Calculated properties

When Y₃GeN₂ in P6₃/mmc, No. 194 is calculated with r2SCAN+rVV10, harmonic, at constant volume, the harmonic heat capacity at 298 K by r2SCAN is 130.2 J/(mol K). When YCu3Zn2 in Cmmm is calculated with DFT (r2SCAN), the energy above hull is 0.0 meV/atom, the cohesive energy is 3.42 eV/atom, the states at Fermi level is 0.53 per eV per atom, the unenhanced Sommerfeld coefficient is 7.56 mJ/(mol K²) and the density is 7.44 g/cm³. When InCu₂Ba₂ in C2/c, No. 15 is calculated with DFT (r2SCAN), the energy above hull is 91 meV/atom, the cohesive energy is 3.02 eV/atom, the states at Fermi level is 0.65 per eV per atom, the unenhanced Sommerfeld coefficient is 7.70 mJ/(mol K²) and the density is 6.07 g/cm³. We ran DFT (r2SCAN) on Pd₃Ti₂ in Cmcm, No. 63 and found that its energy above hull is 0.0 meV/atom, its cohesive energy is 4.95 eV/atom, its states at Fermi level is 0.67 per eV per atom, its unenhanced Sommerfeld coefficient is 7.90 mJ/(mol K²) and its density is 8.94 g/cm³. We ran PBEsol+DMFT on Pd₅Cu in R32, No. 155 and found that its electronic heat capacity coefficient γ is 39.984 mJ/(mol K²). We ran DFT (r2SCAN) on Mn₂WB₄ in Immm, No. 71 and found that its isochoric heat capacity (50 K) is 9.8 J/(mol K), its isochoric heat capacity (100 K) is 39.2 J/(mol K), its isochoric heat capacity (200 K) is 87.5 J/(mol K), its isochoric heat capacity (298 K) is 119.0 J/(mol K), its isochoric heat capacity (600 K) is 156.1 J/(mol K) and its isochoric heat capacity (1000 K) is 167.3 J/(mol K). We ran DFT (r2SCAN) on Nb2Pd8Ge in Immm and found that its energy above hull is 78 meV/atom, its cohesive energy is 4.89 eV/atom, its states at Fermi level is 0.42 per eV per atom, its unenhanced Sommerfeld coefficient is 10.8 mJ/(mol K²) and its density is 10.68 g/cm³. We ran DFT (r2SCAN) on a-Zr₆₀Ta₃₄Si₆ (remark: a learned potential made the glass) and found that its vibrational entropy at 300 K is 4.73 k_B per atom and its zero-point energy is 25.5 meV/atom. When Zr4N3 in C2/m is calculated with DFT (r2SCAN), the vibrational entropy (50 K) is 5.6 J/(mol K), the vibrational entropy (100 K) is 31.5 J/(mol K), the vibrational entropy (200 K) is 91.7 J/(mol K), the vibrational entropy (298 K) is 143.5 J/(mol K), the vibrational entropy (600 K) is 252.0 J/(mol K) and the vibrational entropy (1000 K) is 338.1 J/(mol K). We ran DFT (r2SCAN) on Ga₅Cu in I4/mcm, No. 140 and found that its energy above hull is 75 meV/atom, its cohesive energy is 2.99 eV/atom, its states at Fermi level is 0.27 per eV per atom, its unenhanced Sommerfeld coefficient is 3.78 mJ/(mol K²) and its density is 6.87 g/cm³. When Ag₂BaO₄ in I4₁/a, No. 88 is calculated with DFT (r2SCAN), the vibrational entropy (50 K) is 16.1 J/(mol K), the vibrational entropy (100 K) is 51.8 J/(mol K), the vibrational entropy (200 K) is 116.2 J/(mol K), the vibrational entropy (298 K) is 168.0 J/(mol K), the vibrational entropy (600 K) is 276.5 J/(mol K) and the vibrational entropy (1000 K) is 362.6 J/(mol K). We ran r2SCAN+rVV10 on Hg₃MgS₄ in P-43m, No. 215 and found that its vibrational entropy (50 K) is 80.0 J/(mol K), its vibrational entropy (100 K) is 146.4 J/(mol K), its vibrational entropy (200 K) is 248.0 J/(mol K), its vibrational entropy (298 K) is 319.2 J/(mol K), its vibrational entropy (600 K) is 452.8 J/(mol K) and its vibrational entropy (1000 K) is 552.8 J/(mol K). When Ir₂FeBa₃O₉ in P6₃/mmc, No. 194 is calculated with r2SCAN+U, the vibrational entropy (50 K) is 32 J/(mol K), the vibrational entropy (100 K) is 108 J/(mol K), the vibrational entropy (200 K) is 252 J/(mol K), the vibrational entropy (298 K) is 366 J/(mol K), the vibrational entropy (600 K) is 602 J/(mol K) and the vibrational entropy (1000 K) is 786 J/(mol K). We ran DFT (r2SCAN) on PbPtRb in C2/m, No. 12 and found that its energy above hull is 26 meV/atom, its cohesive energy is 3.40 eV/atom, its states at Fermi level is 0.28 per eV per atom, its unenhanced Sommerfeld coefficient is 2.01 mJ/(mol K²), its density is 8.37 g/cm³ and its formation energy with spin-orbit coupling is -0.302 eV/atom. We ran DFT (r2SCAN) on Ga₂Mg₂Sr₂Ba in R-3m, No. 166 and found that its energy above hull is 68 meV/atom, its cohesive energy is 2.37 eV/atom, its states at Fermi level is 0.48 per eV per atom, its unenhanced Sommerfeld coefficient is 7.91 mJ/(mol K²) and its density is 3.56 g/cm³. When FeNbSi in P2₁/m, No. 11 is calculated with DFT (r2SCAN), the energy above hull is 13 meV/atom, the cohesive energy is 5.81 eV/atom, the states at Fermi level is 0.54 per eV per atom, the unenhanced Sommerfeld coefficient is 3.78 mJ/(mol K²) and the density is 7.08 g/cm³.